Computed values

Formula	Symmetry	Case	Method	Remark	Result
RbSmO2 (rubidium samarium oxide)	R-3m, No. 166	Rb_i defect	r²SCAN with HSE06 band edges	further charges may be stable	unpaired electrons (charge +1) 0.00; unpaired electrons (charge 0) 1
In7GaP8 (indium gallium phosphide)	F-43m, No. 216	Mn_Ga defect	r²SCAN+rVV10 with HSE06 band edges	-	unpaired electrons (charge 0) 4; unpaired electrons (charge -1) 5
CaCu2O4 (calcium copper oxide)	I4_1/a, No. 88	V_O defect	r²SCAN with HSE06 band edges	further charges may be stable	unpaired electrons (charge +2) 0.00; unpaired electrons (charge +1) 1; unpaired electrons (charge 0) 0.00
perovskite lanthanum indate	-	V_In defect	r²SCAN with HSE06 band edges	-	unpaired electrons (charge +3) 0.00; unpaired electrons (charge +2) 1; unpaired electrons (charge +1) 0.00; unpaired electrons (charge -2) 1; unpaired electrons (charge -3) 0.00
OsSbSe	P2_1/c, No. 14	F_Se defect	r²SCAN with HSE06 band edges	-	unpaired electrons (charge +1) 0.00; unpaired electrons (charge 0) 1; unpaired electrons (charge -1) 0.00; unpaired electrons (charge -3) 0.00
lithium hexafluorohafnate (Li2HfF6)	P-31m, No. 162	V_F defect	r²SCAN with HSE06 band edges	further charges may be stable	unpaired electrons (charge +1) 0.00; unpaired electrons (charge 0) 1; unpaired electrons (charge -1) 0.00
barium trisulfide (BaS3)	P-42_1m, No. 113	V_Ba defect	r²SCAN+rVV10 with HSE06 band edges	further charges may be stable	unpaired electrons (charge 0) 2; unpaired electrons (charge -1) 1; unpaired electrons (charge -2) 0.00
Zr(PO4)F	C2/c, No. 15	Ta_Zr defect	r²SCAN with HSE06 band edges	-	unpaired electrons (charge +1) 0.00; unpaired electrons (charge 0) 1; unpaired electrons (charge -1) 2